Simulation summary

Q: What does HSE03 give for CoPd5 [P-62m]?
A: The unit cell volume (6 atoms) is 88.06 Å³.

Task: estimate the PBE0+SOC result for LuScS2F2 [#74].
Answer: unit cell volume 349.9 Å³, number of atoms in the cell 24 and volume per atom 14.58 Å³

Q: What does r2SCAN give for gadolinium magnesium copper arsenide (GdMgCuAs2) [#156]?
A: The unit cell volume (5 atoms) is 104.2 Å³ and the volume per atom is 20.84 Å³.

Q: What does r2SCAN+U give for LuCu6Ta7O22 [R-3]?
A: The unit cell volume (hexagonal axes, 108 atoms) is 1290 Å³.